tetradymite-type Bi2Te2Se (R-3m, No. 166) | r2SCAN+D3(BJ) | frequency of the lowest Γ-point optical mode (negative values denote imaginary frequencies) 37.10 cm⁻¹
Bi2PrO4Cl (P4/mmm, No. 123), at 300 K | r2SCAN meta-GGA | median v_g of heat-carrying phonons along the κ_max direction 1.9 km/s | median phonon lifetime (heat-carrying modes, κ_max direction) 11 ps
IrNb5Ta6 (Immm, No. 71) | r2SCAN meta-GGA | unscreened Drude plasma energy 6.05 eV | minimum unscreened ħω_p over polarizations 5.45 eV | lowest volume plasmon energy E_p 14.38 eV | negative of the ratio of the real to the imaginary part of the permittivity at 633 nm 0.22 | α_s (opaque sample) 34 % | visible light transmittance of a 10 nm film 21 %
Al2GeSe (I-42d, No. 122), (001) slab, top layer a half-occupied layer of Al, then GeSe | r2SCAN meta-GGA | outward displacement of the outermost Al atoms relative to the slab centre -1.83 angstrom
fcc Al (110)/orthorhombic CaB2O4 (001) | r2SCAN+rVV10 with HSE06 band edges (remark: this method failed a lab check: a barrier's change between two metals on one substrate) | Schottky barrier Φ_n 2.19 eV | Schottky barrier Φ_p 5.03 eV
AgSc2La (P4mm, No. 99) | r2SCAN meta-GGA | Ag 4d orbital occupancy per atom 9.7 | Ag 4d-band center vs. E_F (occupied states) -5.19 eV
BiPdAs2 (C2/m, No. 12) | r2SCAN meta-GGA | (ρλ)_max (worst transport axis) 20.0 ×10⁻¹⁶ Ω m²
amorphous Hf0.72Si0.28OxNy (N/(N+O) = 0.18) | r2SCAN+rVV10 (remark: a learned potential made the glass) | density 7.700 g/cm3 | Young's modulus 135.027 GPa | ⟨CN_cation⟩ 5.597 | mean bond length ⟨d⟩ 2.024 angstrom | energy of formation from the elements -3.096 eV per atom
Ni2RhPt (I-4m2) | r2SCAN meta-GGA | avg. Im ε_inter for λ from 800 to 2500 nm 66
Np3CeCa4N8 (R-3m, No. 166) | r2SCAN meta-GGA | computed E_g (with SOC) 0.00 eV
AuPd2Si4 (R-3m, No. 166) | r2SCAN meta-GGA | σ_abs/V for a small spherical nanoparticle in water at λ = 400–700 nm 17 μm²/μm³ | σ_abs/V for a small spherical nanoparticle in water at λ = 700–1350 nm 5.0 μm²/μm³
WCrPb2O6 (Fm-3m, No. 225), -0.8% uniaxial strain along [110] | CHGNet 0.3.0 (machine-learned potential) | energy relative to the unstrained structure 0.221 meV atom⁻¹ | uniaxial normal stress (compression negative) -0.838 GPa
Ti4SnSb2 (I-42d) | r2SCAN meta-GGA | second-order elastic constant C11 172 GPa | second-order elastic constant C12 18.8 GPa | second-order elastic constant C13 25.1 GPa | second-order elastic constant C33 181 GPa | second-order elastic constant C44 55.3 GPa | second-order elastic constant C66 51.9 GPa
Zn2SnSiAs4 (I-42m), (100) surface, 14.2 Å film | r2SCAN+D3(BJ) | surface energy γ 1.01 J m-2
Mg2MnAu9 (P4/mmm) | r2SCAN meta-GGA | computed E_g (with SOC) 0.00 eV
GaPdHf2 (Amm2, No. 38) | r2SCAN meta-GGA | second-order elastic constant C11 218 GPa | second-order elastic constant C12 120 GPa | second-order elastic constant C13 118 GPa | second-order elastic constant C22 167 GPa | second-order elastic constant C23 115 GPa | second-order elastic constant C33 229 GPa